First-principles data

r²SCAN with HSE06 band edges gives crystalline MoW on an a-Al2O3 substrate, interfacial oxygen 7 nm⁻² (remark: a learned potential made the glass; doubtful) a hole barrier height of 3.265 eV.
r²SCAN+U predicts that TlCoTc2O8 (C2/m) has a Co spin moment magnitude (with SOC) of 2.46 μB, a Tc spin moment magnitude (with SOC) of 0.17 μB and a total spin moment M_spin with spin–orbit coupling (SOC) of 2.00 μB per formula unit.
HSE06 gives the (110) surface of AgGaTeS (I212121) (S-terminated, with AgGa beneath, from the bulk band edges) a VBM depth below vacuum of 5.98 eV.
r²SCAN+rVV10 with HSE06 band edges gives an ErMg(111) contact on In6WO12(0001) (remark: this method failed a lab check: a barrier's change between two metals on one substrate; 4f levels left out) an electron barrier height of -0.369 eV and a hole barrier height of 4.09 eV.
strained cells' levels (r²SCAN, without spin-orbit coupling) gives Sn2GeTe3 (P3m1) (temperature: 600, bands: hse06, carriers: electrons, doping: 19) a deformation potential constant E1 for electrons of 2.7 eV.
r2SCAN predicts that Mg9ZnGa2 (P4/mmm) has an avg. Bader charge (Mg) of 1.15 e, an avg. Bader charge (Zn) of -2.53 e and an avg. Bader charge (Ga) of -3.55 e.
r2SCAN gives Tl2Ni3PtS6 (P-3m1) a formation energy relative to the convex hull of 7 meV atom⁻¹, a cohesive energy (E_coh) of 3.96 eV/atom, a ρ of 6.58 g/cc and a DFT+SOC formation energy of -0.477 eV/atom.
r2SCAN gives V2Rh3In (P4/mmm) a Curie–Weiss temperature of 274 K.